DFT results

* HTeY in P-6m2, hexagonal: DFT-r2SCAN density 6.14 g/cm³, energy above competing phases -79 meV/atom, cohesive energy 4.25 eV/atom